Compound & Space group & Theory & Result \\
\hline
Mo2Ni3Sn & P63/mmc & DFT-PBE & cell volume V (Z = 2) 165.4 Å³ \\
CrCoGa2 & Fm-3m & DFT-r2SCAN & cell volume V (Z = 4) 208.2 Å³ \\
C2 Nb1 Ti5 & Pm & DFT-PBEsol & cell volume V 114.5 Å³; number of formula units Z 1 \\
As1 Cd2 O6 Y1 & R3 & DFT-r2SCAN & cell volume V (hexagonal axes) 362.9 Å³; number of formula units Z 3 \\
Cd2 Ce1 F4 O2 & P$\bar{3}$m1 & r²SCAN+rVV10 & cell volume V (Z = 1) 123.3 Å³ \\
stannite-type CuZn$_2$GaSe$_4$ & - & DFT-PBEsol & cell volume V 350.4 Å³; number of atoms in the cell 16; volume per atom 21.90 Å³ \\
Be2 Ga1 Ti2 & Cmmm & DFT-r2SCAN & cell volume V (Z = 2) 128.5 Å³; volume per atom 12.85 Å³ \\
Co2 Si3 W1 & P$\bar{4}$m2 & DFT-r2SCAN & cell volume V 80.36 Å³; number of atoms in the cell 6 \\
Au1 In1 Pd3 Sn1 & P3m1 & MACE-MPA-0 (machine-learned potential) & cell volume V (Z = 1) 105.9 Å³; volume per atom 17.66 Å³ \\
I1 La1 O2 Pb1 & Cmcm & DFT-HSE06 & cell volume V 476.0 Å³; number of formula units Z 4; volume per atom 23.80 Å³ \\
FeB-type LaSi & Pnma & PET-OMAD-S (machine-learned potential) & cell volume V (Z = 4) 198.3 Å³ \\
wurtzite AgI & - & DFT-PBEsol & cell volume V (4 atoms) 134.6 Å³ \\
In1 Pt3 & I4/mmm & SOGGA & cell volume V 252.8 Å³; number of formula units Z 4 \\
BaSrO4 & Cmmm & DFT-r2SCAN & cell volume V 184.4 Å³; number of formula units Z 2 \\
MgCdTe2 & Pmn21 & r²SCAN+SOC & cell volume V 276.3 Å³; number of atoms in the cell 8 \\
Ag3 Al1 Sn1 & P2$_1$/m & DFT-r2SCAN & cell volume V 186.1 Å³; number of formula units Z 2; volume per atom 18.61 Å³ \\